Calculated properties

Q: What does r2SCAN+rVV10 give for orthorhombic BiW in Pnma?
A: The cell volume is 177.0 Å³ and the number of formula units Z is 4.

Task: estimate the DFT-HSE06 result for orthorhombic W2Bi2O9 in Pbcn.
Answer: cell volume (Z = 4) 716.0 Å³

Task: estimate the DFT-PBEsol result for BaSi2 in P4332.
Answer: cell volume (Z = 4) 296.7 Å³ and volume per atom 24.73 Å³

Q: What does DFT-r2SCAN give for NaSb in P21/c?
A: The cell volume (Z = 8) is 475.8 Å³ and the volume per atom is 29.74 Å³.

Task: estimate the MACE-MPA-0 (machine-learned potential) result for LaInS2 in R-3m.
Answer: cell volume (hexagonal axes, Z = 3) 360.4 Å³

Task: estimate the DFT-PBE result for LaMn3As3 in P63/mmc.
Answer: cell volume 310.1 Å³ and number of formula units Z 2

Q: What does DFT-r2SCAN give for tetragonal PbMgLi2Se4 in I-4?
A: The cell volume (16 atoms) is 424.1 Å³ and the volume per atom is 26.51 Å³.

Task: estimate the DFT-HSE06 result for hexagonal ZrHfCSe in P-6m2.
Answer: cell volume 128.1 Å³, number of atoms in the cell 8 and volume per atom 16.01 Å³

Task: estimate the DFT-PBEsol result for tetragonal HgRbCsO2 in I4mm.
Answer: cell volume (10 atoms) 258.3 Å³

Q: What does DFT-r2SCAN give for orthorhombic AlCoGe in Imma?
A: The cell volume is 348.1 Å³, the number of atoms in the cell is 24 and the volume per atom is 14.50 Å³.

Q: What does r2SCAN+rVV10 give for trigonal Nb3Ru2Ba6TlO18 in P-3m1?
A: The cell volume is 445.2 Å³ and the number of formula units Z is 1.

Task: estimate the DFT-r2SCAN result for orthorhombic ZnFe6P4 in Amm2.
Answer: cell volume 259.6 Å³ and number of formula units Z 2

Task: estimate the SevenNet-l3i5 (machine-learned potential) result for trigonal Zn2AuY3 in P-3m1.
Answer: cell volume 140.2 Å³, number of formula units Z 1 and volume per atom 23.36 Å³

Q: What does DFT-PBEsol give for TaVCN in Cm?
A: The cell volume is 158.0 Å³ and the number of atoms in the cell is 16.

Q: What does DFT-r2SCAN give for orthorhombic Pb2Y in Cmcm?
A: The cell volume is 342.5 Å³, the number of formula units Z is 4 and the volume per atom is 28.54 Å³.

Q: What does DFT-r2SCAN give for CrPSe in P213?
A: The cell volume is 214.7 Å³ and the number of formula units Z is 4.

Q: What does MEAM (force field) give for rhombohedral Co3Mn in R-3m?
A: The cell volume (hexagonal axes, 12 atoms) is 134.2 Å³.

Q: What does DFT-r2SCAN give for cubic Sc2BaO4 in Fd-3m?
A: The cell volume is 842.2 Å³ and the number of atoms in the cell is 56.

Task: estimate the r2SCAN+rVV10 result for corundum-type V2O3 in R-3c.
Answer: cell volume (hexagonal axes, 30 atoms) 294.6 Å³

Q: What does DFT-r2SCAN give for tetragonal GaIn4As4N in I4/m?
A: The cell volume (Z = 2) is 405.7 Å³.

Task: estimate the r2SCAN+rVV10 result for IrP2O5 in P1.
Answer: cell volume (72 atoms) 876.2 Å³

Q: What does DFT-PBEsol give for rhombohedral GaYSc6O12 in R-3?
A: The cell volume (hexagonal axes, Z = 3) is 712.4 Å³.

Task: estimate the DFT-r2SCAN result for tetragonal Ni9FeTi2 in P4/mmm.
Answer: cell volume 134.6 Å³ and number of atoms in the cell 12

Task: estimate the PET-OMat-S (machine-learned potential) result for TaCo3 in P63/mmc.
Answer: cell volume (8 atoms) 96.02 Å³

Task: estimate the rigid-ion Morse (force field) result for monoclinic TiZr2SiO8 in Pm (remark: doubtful: it relaxed to a cell whose proportions differ from the given one's by over 8%).
Answer: cell volume 141.1 Å³ and number of formula units Z 1

Q: What does DFT-r2SCAN give for CaFe2O4-type Co2CaO4?
A: The cell volume (28 atoms) is 260.1 Å³.

Task: estimate the SG4 result for Sn3PbSi2 in Imm2.
Answer: cell volume 361.2 Å³ and number of formula units Z 2

Task: estimate the DFT-r2SCAN result for tetragonal Ru2MnTa in P4/mmm.
Answer: cell volume 58.70 Å³ and number of atoms in the cell 4

Task: estimate the PBE+U result for monoclinic RhCrTlO4 in C2/c.
Answer: cell volume (56 atoms) 815.9 Å³

Q: What does GFN1-xTB (tight binding) give for Ti6CN5 in P2/m?
A: The cell volume is 111.7 Å³ and the number of formula units Z is 1.

Q: What does SevenNet-l3i5 (machine-learned potential) give for tetragonal HgCdO2 in P4/nmm?
A: The cell volume is 114.9 Å³ and the number of atoms in the cell is 8.

Q: What does DFT-r2SCAN give for hexagonal NbCuS2 in P63mc?
A: The cell volume is 130.9 Å³ and the number of atoms in the cell is 8.